r2SCAN shifted to the HSE06 gap predicts that BaPdPuS3 (P21/m) has a refractive index at 589 nm (along b) of 1.67, a refractive index at 589 nm (along a) of 2.48 and a refractive index at 589 nm (perpendicular to the ab plane) of 2.68. r2SCAN+rVV10 predicts that CaLaAgSe2S (Cmcm, no. 63) has a field gradient Vzz (S) of -5.13 ×10²¹ V/m², a field gradient's asymmetry (S) of 0.94, a quadrupole coupling size (S) of 8.60 MHz and a highest NQR line (S) of 4.89 MHz.